DFT results

In2Ga2AlSb5 [I-4m2], Si substituting for Ga, 1 in 6 | DFT (LDA) | theoretical highest occupied to lowest unoccupied eigenvalue gap: 0.000 eV
Ta2Nb3V2N7 [P3m1, no. 156], chlorine-for-nitrogen substitution (site 4 of 7), 14.3% Cl doping | revTPSS | theoretical highest occupied to lowest unoccupied eigenvalue gap: 0.000 eV
Cs2LaLuS4 [P-3m1, no. 164], hafnium-for-lanthanum substitution, site fraction 1/4 | DD-r2SCANH | theoretical highest occupied to lowest unoccupied eigenvalue gap: 0.000 eV
RbBe4As3 [P4/mmm, no. 123], neutral beryllium-site vacancy, supercell of 32 atoms | DFT-HSE06 | theoretical highest occupied to lowest unoccupied eigenvalue gap: 0.000 eV
Al6C3N2 [R-3m, no. 166], selenium-for-carbon substitution (6-fold site), site fraction 1/12 | r2SCAN+D4 | theoretical highest occupied to lowest unoccupied eigenvalue gap: 0.000 eV
HfPtSi [Pnma], Bi substituting for Hf, 1 in 8 | optB88-vdW | theoretical highest occupied to lowest unoccupied eigenvalue gap: 0.000 eV
Mg2CdHgTe4 [P3m1], In substituting for Hg, 1 in 4 | DFT-HSE06 | theoretical highest occupied to lowest unoccupied eigenvalue gap: 0.000 eV
kononovite (NaMgSO4F), neutral sulfur-site vacancy, supercell of 32 atoms | DFT-HSE06 | theoretical highest occupied to lowest unoccupied eigenvalue gap: 3.221 eV | total magnetization of the cell: 6 μB | maximum local spin moment: 1.305 μB
BaTiAs2O8 [C2/m, no. 12], silicon-for-arsenic substitution, site fraction 1/8 | HISS | theoretical highest occupied to lowest unoccupied eigenvalue gap: 3.481 eV | total magnetization of the cell: 1 μB | maximum local spin moment: 0.742 μB
laitakarite (Bi4Se3) [R-3m, no. 166], silicon-for-bismuth substitution (3-fold site), site fraction 1/16 | DFT-HSE06 | theoretical highest occupied to lowest unoccupied eigenvalue gap: 0.000 eV
Ba5Sr2Au2 [P-3m1], neutral O interstitial, 36-atom cell | DFT-PBEsol (remark: doubtful: the moment doesn't fit the electron count, so bands are partly filled on this k-mesh) | theoretical highest occupied to lowest unoccupied eigenvalue gap: 0.000 eV